Simulation summary

## Y5AsTe5 in C2/m
r²SCAN+rVV10 results
remark: metallic, and in good metals electrons carry most of the heat
K/G: 1.58
longitudinal sound velocity vL: 4.23 km s⁻¹
transverse acoustic velocity: 2.48 km s⁻¹
mean sound speed: 2.75 km s⁻¹
T_Debye: 263 K
κ_min: 0.53 W/m-K

## ordered In0.25Al0.75Sb in P-43m, antimony self-interstitial (Sb_{i})
r²SCAN+rVV10 with HSE06 band edges results
(0/+) thermodynamic transition level above the valence band edge: 0.78 eV
(0/+) thermodynamic transition level below the conduction band edge: 0.72 eV
(-/0) thermodynamic transition level above the valence band edge: 0.90 eV
(-/0) thermodynamic transition level below the conduction band edge: 0.60 eV

## TiVO3 (titanium vanadium oxide) in R-3, at T = 300 K
r²SCAN+U results
phonon thermal conductivity along the a axis: 15 W/m-K
b-axis lattice thermal conductivity: 15 W/m-K
κ_lat (c axis): 17 W/m-K

## BiAlTeCl4 in I-4
r²SCAN+rVV10 results
bandgap pressure coefficient αP: -11.7 meV/GPa
calculated volume deformation potential of the band gap aV: 0.20 eV
calculated slope of the minimum direct gap vs. ln(V/V0): 0.30 eV
bulk modulus under hydrostatic loading: 17.1 GPa

## Np2Sb in P63/mmc
r2SCAN meta-GGA results
ε′(633 nm): 9.1
ε″(633 nm): 24

## Li2MgTi3Sb2Te3 in P6_3mc
r²SCAN+DMFT at 600 K with a fixed double counting results
minimum of the magnetic-ion character at the VBM and at the CBM (DMFT, 0 if gapless or if the gap is set by a wide band): 0.00 %

## AgZnBi intermetallic in C2/m, -1.2% isotropic strain within the (010) plane
DFT (PBEsol) results
atomic volume: 21.5 Å³/atom

## scheelite-type LuVO4 in I4_1/a, at T = 600 K
r2SCAN meta-GGA results
κ_lat: 3.4 W/m-K
isotopically pure κph: 3.4 W/m-K
lattice contribution to the thermal conductivity with 100 nm grains: 2.8 W/m-K
lattice thermal diffusivity: 1.0 mm²/s
isochoric volumetric heat capacity: 3.34 MJ/(m³ K)
anharmonic phonon line width in % of frequency (heat-capacity-weighted average): 3.8

## Ca2NbN3 (calcium niobium nitride) in Cmc2_1
r2SCAN meta-GGA results
rms displacement of Ca along the a axis at 298 K: 0.083 Å
root-mean-square displacement of calcium atoms along b at 298 K: 0.081 Å
rms vibrational amplitude of calcium in the c direction at 298 K: 0.084 Å
rms displacement of Nb along the a axis at 298 K: 0.067 Å
root-mean-square displacement of niobium atoms along b at 298 K: 0.060 Å
rms vibrational amplitude of niobium in the c direction at 298 K: 0.078 Å

## MnNi15Al4 intermetallic in P4/mmm
r2SCAN meta-GGA results
EFG tensor eigenvalue Vzz for Mn: 0.16 ×10²¹ V/m²
η of the EFG at Mn: 0.00
Mn quadrupolar coupling constant CQ (absolute value): 1.29 MHz
highest pure quadrupole resonance frequency of manganese: 0.386 MHz

## 10H-SiC in P3m1
r2SCAN meta-GGA results
electron polaron binding energy: 55 meV
polaronic electron mass: 0.53 m_e
mean longitudinal optical phonon energy: 121 meV

## Sr5Bi2Te2S6 in P-3m1
r²SCAN + spin-orbit coupling results
remark: The undoped crystal's own electrons and holes change the coefficient by 10 μV/K or more up to 10¹⁸ per cm³ at 600 K and up to 10¹⁹ at 900 K, and the second set's often at heavier doping and lower temperature too. Those values, of which some even have their sign reversed, hang on the gap, and on giving electrons and holes the same relaxation time. r2SCAN usually makes a gap too narrow. HSE06 gives these bands a gap of 0.61 eV
intrinsic σ/τ at room temperature: 0.00014 ×10¹⁸ per Ω m s
intrinsic σ/τ at 600 K: 0.028 ×10¹⁸ per Ω m s
intrinsic σ/τ at 900 K: 0.18 ×10¹⁸ per Ω m s

## Sc3MgC (scandium magnesium carbide) in C2/m
r2SCAN meta-GGA results
formation energy: -0.34 eV/atom

## Zr2MoO6 (zirconium molybdenum oxide) in P-1
r²SCAN+U results
remark: the magnetic order is undecided
magnetization M: 0.22 μB/atom

## La6MgIn5 intermetallic in Cmmm
r2SCAN meta-GGA results
EFG tensor eigenvalue Vzz for Mg: -0.15 ×10²¹ V/m²
η of the EFG at Mg: 0.42
Mg quadrupolar coupling constant CQ (absolute value): 0.732 MHz
highest pure quadrupole resonance frequency of magnesium: 0.213 MHz

## Y2Sc4Au3C3 in C2/c
r2SCAN meta-GGA results
calculated VBM–CBM gap: 0.00 eV